Calculated properties

r2SCAN+rVV10 predicts that ordered SnTe0.5Se0.5 [Pmc2_1] has a pressure coefficient of the band gap dE_g/dP of -143 meV/GPa, a calculated volumetric deformation potential of the energy gap of 3.85 eV, a calculated hydrostatic deformation potential of the lowest direct gap (dE/d ln V) of 2.13 eV and a bulk modulus (K) of 26.9 GPa.
r2SCAN+rVV10 gives KAuBr4 [P2_1/c] a pressure coefficient of the band gap dE_g/dP of -81.9 meV/GPa, a calculated volumetric deformation potential of the energy gap of 1.26 eV, a calculated hydrostatic deformation potential of the lowest direct gap (dE/d ln V) of 1.26 eV and a bulk modulus (K) of 15.4 GPa.
r2SCAN+rVV10 gives Ba3YSb3 [C2/c] a pressure coefficient of the band gap dE_g/dP of -27.3 meV/GPa, a calculated volumetric deformation potential of the energy gap of 0.95 eV, a calculated hydrostatic deformation potential of the lowest direct gap (dE/d ln V) of 1.49 eV and a bulk modulus (K) of 35.0 GPa.
r2SCAN predicts that BaRhF6 [Fm-3m] has a pressure coefficient of the band gap dE_g/dP of -8.3 meV/GPa, a calculated volumetric deformation potential of the energy gap of 0.36 eV, a calculated hydrostatic deformation potential of the lowest direct gap (dE/d ln V) of 0.36 eV, a volume scaling exponent of the magnetic moment of 0.05 and a bulk modulus (K) of 43.1 GPa.